1. ordered Ge0.5Si0.5O2 in Cmmm: HSE03 calculated energy band gap 4.8 eV
2. sulvanite Cu3NbTe4 in P-43m: r2SCAN energy above the convex hull of competing phases -101 meV/atom
3. Ti2Ni in Fddd: PBE theoretical density 5.70 g/cm³, energy above the convex hull of competing phases 30 meV/atom, atomisation energy per atom 5.38 eV/atom, D(EF) 1.42 per eV per atom
4. ThRh3B in Pm-3m: r2SCAN K0 206 GPa
5. Zr2NbIn in P4/mmm: r²SCAN+rVV10 (remark: the magnetic order is undecided) maximum magnetic moment on an individual atom 0.42 Bohr magnetons, saturation magnetization 0.11 T, abs(P(EF)) 14 %, lowest energy among non-FM spin configurations, referenced to FM 1 meV per magnetic atom
6. AgAl3S5 in P21: r²SCAN+rVV10 E_form -1.1 eV/atom
7. AgScS2 in R-3m: r²SCANh E_form -1.5 eV/atom
8. CsLiCd3Te4 in C222: r²SCAN+rVV10 theoretical density 5.34 g/cm³, atomisation energy per atom 2.60 eV/atom
9. CaMg6ZrB4 in P3m1: PBEsol theoretical density 2.66 g/cm³, D(EF) 0.32 per eV per atom
10. TiNbO4 in C2/m: r²SCAN+D4 theoretical density 5.14 g/cm³, energy above the convex hull of competing phases 18 meV/atom
11. Y3SnC in Pm-3m: r²SCAN+rVV10 theoretical density 5.71 g/cm³, atomisation energy per atom 5.65 eV/atom, D(EF) 0.43 per eV per atom
12. Al4PN3 in R3m: PET-OMat-S (machine-learned potential) atomic volume 13 Å³/atom